| Compound | Symmetry | System | Method | Remark | Result |
|---|---|---|---|---|---|
| V3CP | No. 63 | ε_biax = -1% in the (001) plane | DFT-PBEsol | - | V/N 11 Å^3/atom |
| Ca3Mg7Ir4 | No. 12 | - | DFT (r2SCAN) | - | average Bader charge of Ca 1.35 e; average Bader charge of Mg 1.39 e; average Bader charge of Ir -3.45 e |
| Ni9In2Sb | No. 123 | - | DFT (r2SCAN) | - | calculated band-gap energy (incl. SOC) 0.00 eV |
| La2Rh3Sn5 | No. 72 | - | DFT (r2SCAN) | - | formation enthalpy -0.8 eV per atom |
| Zr4NiGa | No. 97 | - | r²SCAN+rVV10 | - | electronic DOS in a window of about ±0.2 eV centered on the Fermi energy 1.044 states/eV per atom |
| BAs(110)/TiCo2 interface | - | - | r²SCAN with HSE06 band edges | this method failed its lab check | Φ_Bn 1.32 eV; Φ_Bp 0.44 eV |
| (11-20)-oriented Ti3Ni4 surface | No. 148 | Ti-terminated, with Ni beneath | DFT (r2SCAN) | - | WF 3.8 eV |
| quartz (silicon dioxide) | No. 154 | B(Si)-Cu(i) complex | hybrid DFT (HSE06) | the host may rearrange around B_Si–Cu_i(-2) | trap level E_t − E_v (2−/0) 6.62 eV; trap depth E_c − E_t (2−/0) 1.17 eV |
| Y5Pd2Al | No. 140 | - | DFT (r2SCAN) | - | PDOS(E_F) of yttrium 4d orbitals per eV per atom of Y 1.12; PDOS(E_F) of palladium 4d orbitals per eV per atom of Pd 0.14; PDOS(E_F) of aluminum 3p orbitals per eV per atom of Al 0.63 |
| NaGeNbO5 | No. 15 | - | r²SCAN shifted to the HSE06 gap | - | refractive index along a* (λ = 589 nm) 1.95; refractive index along the b axis at 589 nm 1.95; refractive index n in the crystallographic c direction at λ = 589 nm 2.09 |
| wurtzite gallium(III) nitride | No. 186 | Cd(Ga)-Vac(Ga) complex | DFT (r2SCAN) | Cd_Ga–v_Ga(+1) can rearrange into a lower defect; the host may rearrange around Cd_Ga–v_Ga(+1); Cd_Ga–v_Ga(0) can rearrange into a lower defect; the host may rearrange around Cd_Ga–v_Ga(0); Cd_Ga–v_Ga can rearrange into a lower defect | trap level E_t − E_v (0/1+) 0.46 eV |
| KCdSbCl6 | No. 149 | under biaxial strain of -3% in the (0001) plane, other dimensions fixed | HISS+SOC | - | lowest optical phonon frequency at Γ (imaginary shown as negative) 17.16 1/cm |